With PBEsol, we obtain for ordered Sn₀.₇₅Si₀.₂₅O₂ (space group R3̄, no. 148) (+2.4% biaxial (0001) strain at constant perpendicular cell length) (remark: doubtful) a static dielectric constant of 28.3.
Calculations on TlNdS₂ (space group Fd3̄m, no. 227) with r2SCAN yield a static dielectric constant of 22.2.
Calculations on tetragonal perovskite PTO (fixed BaTiO₃ cell) with PBE yield a static dielectric constant of 146.7. In the lab, unstrained PbTiO3 (P4mm) shows a static permittivity of 200 (ceramic, approximate).
With PBEsol, we obtain for ScGa₂AlO₆ (space group R3, no. 146) (biaxial ε∥ = -0.75%, (0001) plane) a static dielectric constant of 14.9.
With r2SCAN+rVV10, we obtain for HgPtS₂ (space group C2/m, no. 12) a static dielectric constant of 11.8.
Calculations on TaSbO₅ (space group Pm, no. 6) with PBEsol yield a static dielectric constant of 26.2.
With r2SCAN, we obtain for sodium nitrate (NaNO₃) (space group Cc, no. 9) a static dielectric constant of 5.2. Experiment gives NaNO3 (R-3c) a static permittivity of 5.2 (293 K).
Calculations on GaAlN2 (space group P3m1) (+0.75% biaxial strain in the (0001) plane) with PBE yield a static dielectric constant of 9.8.
Calculations on Li₂SnMoO₆ (space group R3, no. 146) with PBE yield a static dielectric constant of 39.1.
Calculations on Ba₂ZnTeO₆ (space group Fm3̄m, no. 225) with PBEsol (remark: doubtful) yield a static dielectric constant of 19.0.
With PBEsol, we obtain for LaScBr4Cl2 (space group Pm) a static dielectric constant of 9.5.
With r2SCAN, we obtain for Li2YReO6 (space group R3) a static dielectric constant of 28.6.
With PBEsol, we obtain for Ca₃Tb₂Si₃O₁₂ (space group Ia3̄d, no. 230) a static dielectric constant of 13.8.
Calculations on Li3TlF6 (space group R3) with r2SCAN yield a static dielectric constant of 8.9.
With r2SCAN+D4, we obtain for gold oxychloride (AuOCl) (space group P2₁/c, no. 14) a static dielectric constant of 7.4.
With PBE, we obtain for MgZnHf₂O₆ (space group R3, no. 146) a static dielectric constant of 24.3.
With LDA, we obtain for magnesium thiocyanate (Mg(SCN)₂) (space group C2/m, no. 12) a static dielectric constant of 6.3.
With PBE, we obtain for wurtzite magnesium telluride a static dielectric constant of 8.0. When it is measured, the static permittivity is 6.1 (β, wurtzite).
Calculations on indium(III) phosphide (InP) with PBEsol (remark: doubtful) yield a static dielectric constant of 15.2. When it is measured, the static permittivity is 12.4 (zincblende, 298 K).
With PBE, we obtain for Si5GeN8 (space group R-3m) a static dielectric constant of 13.7.
With LDA, we obtain for Al₃BAs₄ (space group P4̄3m, no. 215) (remark: doubtful) a static dielectric constant of 12.5.
With r2SCAN, we obtain for ordered Na₀.₅Li₂.₅Sb (space group R3m, no. 160) a static dielectric constant of 29.5.
With HSE06, we obtain for SbAsO₄ (space group Pnma, no. 62) a static dielectric constant of 14.2.
Calculations on Li2HCl (space group R-3m) (+3% uniaxial strain along [1-100]) with r2SCAN yield a static dielectric constant of 23.8.